At the DFT-r2SCAN level, YPtGa6 [P4/mmm] shows a bulk elastic modulus of 95 GPa.
At the r²SCAN+rVV10 with HSE06 band edges level, Pt(111) on LaAlO3(10−10) (rhombohedral perovskite structure) shows an n-SBH of 2.98 eV.
According to DFT-r2SCAN, Sc6Ru5Sb [Immm] has a shortest Sc–Ru distance of 2.72 Å and a shortest Sc–Sb distance of 2.92 Å.
According to DFT-r2SCAN, the tetragonal CaCoNiSi<sub>2</sub> (1 0 1) surface [I-4m2, tetragonal] (terminated by a half layer of Ca, with Co beneath and, on the other side, terminated by a half layer of Ca, with Ni beneath) has a mean specific surface energy of 1.67 J m⁻² and a half the trace of the mean surface stress tensor (tensile positive) of 0.7 N/m.
At the DFT-r2SCAN level, orthorhombic Mg<sub>6</sub>Pd<sub>5</sub>As [Immm, orthorhombic] shows an unscreened free-electron (Drude) plasma energy of 4.65 eV, a lowest unscreened intraband plasma energy over electric-field directions of 4.37 eV, a lowest plasmon energy ħω_pl of 13.95 eV, a plasmonic quality factor −ε<sub>1</sub>/ε<sub>2</sub> at 633 nm of 0.66, a solar absorptance of an opaque sample of 30 % and a T<sub>vis</sub> of a 10 nm film of 28 %.
According to PET-OMat-S (machine-learned potential), orthorhombic Li<sub>6</sub>ZrSn [Amm2, orthorhombic] has a lowest Γ-point phonon frequency excluding acoustic modes (imaginary reported as negative) of 15.73 cm-1.
At the DFT-r2SCAN level, monoclinic Sr<sub>2</sub>Rh<sub>2</sub>As<sub>2</sub>N [C2/m, monoclinic] shows a number of electrons in occupied 2p states per N atom of 4.3 and an occupied N 2p band centre relative to E<sub>F</sub> of -4.16 eV.
At the r²SCAN+rVV10 with HSE06 band edges level, rhombohedral ZnPtF<sub>6</sub> (01-12) with an A15 Nb<sub>3</sub>Au (110) overlayer (remark: this method failed a lab check: a barrier's change between two metals on one substrate) shows an n-SBH of 1.14 eV and a p-SBH of 3.12 eV.
At the r²SCAN with HSE06 band edges level, an arsenic-on-antimony antisite (AsSb) in cubic Al<sub>8</sub>SbAs<sub>7</sub> [F-43m, cubic] (under the most favorable growth conditions for the defect) (remark: Its formation energy is below zero at every Fermi level, so either the crystal takes up this defect in bulk, or a competing phase that would limit it isn't listed) shows a defect formation energy with E<sub>F</sub> halfway between the VBM and CBM of -0.41 eV.
At the r²SCAN+rVV10 level, Ag(111) on WO2(100) (tugarinovite structure) shows an ideal work of separation (W<sub>sep</sub>) of 1.16 J m⁻², an adhesion work (no more than twice the surface energy of the metal) of 1.16 J m⁻², an equilibrium contact angle of 94 degrees and an interfacial spacing d of 2.14 Å.
At the r²SCAN with spin–orbit coupling level, electrons in Ca4Mg4Fe3H22 [P-43m] shows a thermoelectric power at 600 K and a carrier density of 1e+18 cm⁻³ of -593 uV/K, a thermoelectric power at 600 K and a carrier density of 1e+19 cm⁻³ of -396 uV/K, a thermoelectric power at 600 K and a carrier density of 1e+20 cm⁻³ of -214 uV/K and a thermoelectric power at 600 K and a carrier density of 1e+21 cm⁻³ of -106 uV/K.
At the DFT-HSE06 level, a 2D sheet of WSTe shows an electron affinity (EA) of 3.50 eV.
According to PET-OMAD-S (machine-learned potential), tetragonal Li<sub>4</sub>ZrS<sub>4</sub> [I-42m, tetragonal] has a formation energy of -1.33 eV/atom.
At the r²SCAN+rVV10 level, the half-Heusler zirconium nickel stannide (1 1 0) surface (non-spin-polarized) shows a γ<sub>surf</sub> of 2.26 J m⁻².
According to DFT-r2SCAN, monoclinic FrTl<sub>4</sub>F<sub>5</sub> [C2/m, monoclinic] has an energy above the convex hull of 53 meV/atom, a mass density of 8.13 g/cm^3 and a formation energy E<sub>f</sub> calculated with spin–orbit coupling (SOC) of -1.936 eV/atom.
According to r²SCAN+DMFT at 600 K, orthorhombic Ru<sub>2</sub>O<sub>5</sub> [Pbcm, orthorhombic] has a DMFT magnetic-ion character of the band-edge states (lesser of the two edge values, 0 if there is no gap or a broad band defines it) of 0.00 %.